DFT results

At the r2SCAN level, AgCaF5 (P-1, No. 2) shows a ΔEf of -2.45 eV/atom.
At the PBEsol level, Pd7PtIn4 (P-1) shows a bulk elastic modulus of 161 GPa.